With PET-OMat-S (machine-learned potential), we obtain for NaNiO2 (P21/c) a unit-cell volume of 81.68 Å³ and a number of atoms in the cell of 8. With rev-vdW-DF2, we obtain for rock salt NbC a cell volume of 89.50 Å³ and a number of formula units Z of 4.